DFT results

[r2SCAN] MnCo₃Pt₂Ni₂ (space group P4̄m2, tetragonal): elastic constant C13 = 176.9 GPa, elastic constant C33 = 267.2 GPa, elastic constant C44 = 129.2 GPa, largest spin moment on one atom = 3.773 μB, orbital moment of the most magnetic element = 0.020 μB, Poisson's ratio (Hill average) = 0.316
[PBEsol] MgZn2WO6 (space group R3): elastic constant C13 = 91.91 GPa, elastic constant C33 = 235.9 GPa, elastic constant C44 = 66.50 GPa, Poisson's ratio (Hill average) = 0.293, longitudinal speed of sound in a polycrystal = 6.057 km/s, transverse speed of sound in a polycrystal = 3.276 km/s